First-principles data

1. VGeSb (space group P4/nmm): r²SCAN volume-specific absorption cross-section σ_abs/V of a small sphere in H₂O (400–700 nm) 5.8 μm²/μm³, volume-specific absorption cross-section σ_abs/V of a small sphere in H₂O (700–1350 nm) 2.1 μm²/μm³
2. amorphous silver-germanium-tellurium (9 at.% Ag, 24 at.% Ge and 67 at.% Te): r2SCAN+rVV10 (remark: a learned potential made the glass) ρ 5.88 g/cm³
3. Sr2TeI2 (space group P-3m1), -1% biaxial strain in the (0001) plane: r2SCAN+rVV10 calculated bandgap energy 3.00 eV
4. B2BaS6Si (space group P1): HSE06 mean atomic volume 19.3 Å^3/atom